Calculations on monoclinic Mg3ZrTi2N6 (C2/m, no. 12) with optB88-vdW yield a hole eff. mass (directional harmonic avg.) of 0.439 m₀ and an alloy formation enthalpy from the R-3m parent compounds MgTiN2 and MgZrN2 of 21.07 meV atom⁻¹.
With r²SCAN with HSE06 band edges, we obtain for the interface between VP4 and Si (111) (remark: this method failed its lab check) an E_c − E_F at the interface of 0.26 eV and an E_F − E_v at the interface of 0.86 eV.